Computed values

formula, symmetry, theory, bulk elastic modulus [GPa]
As2Se5, P-1, DFT (r2SCAN), 9